formula & space group & functional & result \\
\hline
C$_{5}$H$_{6}$N$_{2}$NiO$_{6}$ & P-1, No. 2 & r²SCAN+U+rVV10 & density-of-states mass of conduction electrons 4.1 m_e; electron effective density of states (Nc) at 300 K 2.1e+20 cm^-3; energy offset of the next same-spin conduction band 0.30 eV; energy separation to the opposite-spin conduction band minimum 0.03 eV; hole effective mass 1.9 m_e; density of states effective mass of holes 4.3 m_e \\
Sr$_{2}$EuCu$_{2}$NbO$_{8}$ & I4/mcm, No. 140 & r²SCAN & density-of-states mass of conduction electrons 12 m_e; electron effective density of states (Nc) at 300 K 1.1e+21 cm^-3; energy offset of the next same-spin conduction band 0.00 eV; energy separation to the opposite-spin conduction band minimum 0.34 eV; hole effective mass 0.81 m_e; density of states effective mass of holes 3.6 m_e \\
CsTcHCl$_{6}$ & Cm, No. 8 & r²SCAN+rVV10 & density-of-states mass of conduction electrons 9.4 m_e; electron effective density of states (Nc) at 300 K 7.2e+20 cm^-3; energy offset of the next same-spin conduction band 0.08 eV; hole effective mass 6.3 m_e; density of states effective mass of holes 9.6 m_e; effective density of states for holes at T = 300 K 7.4e+20 cm^-3 \\
In2AlCrO6 & R3 & r²SCAN+U & density-of-states mass of conduction electrons 0.24 m_e; electron effective density of states (Nc) at 300 K 2.9e+18 cm^-3; energy offset of the next same-spin conduction band 1.49 eV; energy separation to the opposite-spin conduction band minimum 0.06 eV; hole effective mass 3.5 m_e; density of states effective mass of holes 4.9 m_e \\
Fe$_{7}$O$_{8}$ & P-1, No. 2 & r²SCAN+U & density-of-states mass of conduction electrons 8.9 m_e; electron effective density of states (Nc) at 300 K 6.7e+20 cm^-3; energy offset of the next same-spin conduction band 0.00 eV; energy separation to the opposite-spin conduction band minimum 0.41 eV; hole effective mass 7.7 m_e; density of states effective mass of holes 5.2 m_e \\
La$_{6}$Ge$_{3}$S$_{14}$ & P3, No. 143 & r²SCAN & density-of-states mass of conduction electrons 1.5 m_e; electron effective density of states (Nc) at 300 K 4.5e+19 cm^-3; energy of the next conduction band above the lowest one 0.23 eV; hole effective mass 2.5 m_e; density of states effective mass of holes 3.6 m_e; effective density of states for holes at T = 300 K 1.7e+20 cm^-3 \\
Ni$_{3}$MoO$_{4}$(TeO$_{3}$)$_{2}$ & P2$_{1}$2$_{1}$2$_{1}$, No. 19 & r²SCAN+U & density-of-states mass of conduction electrons 8.8 m_e; electron effective density of states (Nc) at 300 K 6.6e+20 cm^-3; energy offset of the next same-spin conduction band 0.00 eV; hole effective mass 31 m_e; density of states effective mass of holes 13 m_e; effective density of states for holes at T = 300 K 1.2e+21 cm^-3 \\
C$_{18}$H$_{14}$O & P-1, No. 2 & r²SCAN+rVV10 & density-of-states mass of conduction electrons 11 m_e; electron effective density of states (Nc) at 300 K 9e+20 cm^-3; energy of the next conduction band above the lowest one 0.00 eV; hole effective mass 7.6 m_e; density of states effective mass of holes 6.6 m_e; effective density of states for holes at T = 300 K 4.3e+20 cm^-3 \\
Mg$_{6}$SnO$_{8}$ & Fm-3m, No. 225 & r²SCAN & density-of-states mass of conduction electrons 0.36 m_e; electron effective density of states (Nc) at 300 K 5.5e+18 cm^-3; energy of the next conduction band above the lowest one 3.38 eV; hole effective mass 2.4 m_e; density of states effective mass of holes 11 m_e; effective density of states for holes at T = 300 K 9.7e+20 cm^-3 \\
Zr$_{2}$Pt$_{2}$InSb & I-42d, No. 122 & r²SCAN & density-of-states mass of conduction electrons 2.2 m_e; electron effective density of states (Nc) at 300 K 8.3e+19 cm^-3; energy of the next conduction band above the lowest one 0.00 eV; hole effective mass 1.1 m_e; density of states effective mass of holes 3.0 m_e; effective density of states for holes at T = 300 K 1.3e+20 cm^-3 \\
CsLiBeCl4 & P21/m & r²SCAN+rVV10 & density-of-states mass of conduction electrons 0.42 m_e; electron effective density of states (Nc) at 300 K 6.7e+18 cm^-3; energy of the next conduction band above the lowest one 0.42 eV; hole effective mass 2.0 m_e; density of states effective mass of holes 4.9 m_e; effective density of states for holes at T = 300 K 2.8e+20 cm^-3 \\
Cs2Ac2NpSe6 & C2/m & r²SCAN+rVV10 & density-of-states mass of conduction electrons 13 m_e; electron effective density of states (Nc) at 300 K 1.1e+21 cm^-3; energy offset of the next same-spin conduction band 0.00 eV; hole effective mass 3.6 m_e; density of states effective mass of holes 4.9 m_e; effective density of states for holes at T = 300 K 2.7e+20 cm^-3 \\